- V4Cr (R-3m), (10-11)-oriented surface, film 10.3 angstroms in thickness: LDA average DOS within approximately ±0.2 eV of the Fermi level 1.290 states/eV per atom
- VWCN (P3m1), [11-20] axis strained uniaxially by -0.8%: r2SCAN+SOC average DOS within approximately ±0.2 eV of the Fermi level 0.173 states/eV per atom, average band velocity magnitude at EF 2.738 10⁵ m/s, total energy per atom referenced to zero strain 1.176 meV/atom, σ_uniaxial (tensile > 0) -5.045 GPa
- YCu5As (P4/mmm): HISS average DOS within approximately ±0.2 eV of the Fermi level 0.290 states/eV per atom
- HfSnSe2Te2 (P-3m1), [0001] axis strained uniaxially by -2.4%: HSE06+D3(BJ) average DOS within approximately ±0.2 eV of the Fermi level 0.124 states/eV per atom
- NbVC (Cmmm): HSE06 average DOS within approximately ±0.2 eV of the Fermi level 0.437 states/eV per atom
- Fe3Co4Ge (P4/mmm), at 4 GPa: r2SCAN average DOS within approximately ±0.2 eV of the Fermi level 0.283 states/eV per atom, spin polarization around the Fermi energy 7.95 %, maximum spin magnetic moment on a single atom 3.143 μ_B
- RbTeF6, (11-20) film, ~8 Å thick, indexed on the ordered crystal's axes, outermost F replaced by Br: PBEsol average DOS within approximately ±0.2 eV of the Fermi level 0.150 states/eV per atom
- MoNb2TaC4 (Pmm2): HSE06 average DOS within approximately ±0.2 eV of the Fermi level 0.332 states/eV per atom
- Cr2WMoN4 (P-6m2), (11-20) surface, 4.2 Å film: HSEsol average DOS within approximately ±0.2 eV of the Fermi level 0.338 states/eV per atom
- AgSe (I4/m): vdW-DF-cx average DOS within approximately ±0.2 eV of the Fermi level 0.342 states/eV per atom
- Ca2V2N3 (C2/m), same cell size and shape as Ca2Fe2N3: LDA average DOS within approximately ±0.2 eV of the Fermi level 0.334 states/eV per atom
- Mg3AlN3 (P4/mmm): TPSS average DOS within approximately ±0.2 eV of the Fermi level 0.392 states/eV per atom
- ordered Pd2AgZn0.5Hg0.5 (P4/mmm): HSE06 average DOS within approximately ±0.2 eV of the Fermi level 0.220 states/eV per atom
- AsAl3N3Sb (Cm), same cell size and shape as InAl3N3Sb: r2SCAN-L average DOS within approximately ±0.2 eV of the Fermi level 0.106 states/eV per atom
- AgLaYAl (F-43m): LDA (VWN) average DOS within approximately ±0.2 eV of the Fermi level 1.097 states/eV per atom, average band velocity magnitude at EF 2.003 10⁵ m/s
- LuAuSi (P63mc), on the lattice of LaAuSi: vdW-DF2 average DOS within approximately ±0.2 eV of the Fermi level 0.446 states/eV per atom